DFT results

formula	space group	functional	result
AcI3 (actinium iodide)	P6_3/m	DFT-PBEsol	volume of the unit cell 324.3 Å³; number of formula units Z 2; volume per atom 40.54 Å³
Ir3Ru2	P2_1/m	DFT-r2SCAN	cell volume (Z = 2) 139.3 Å³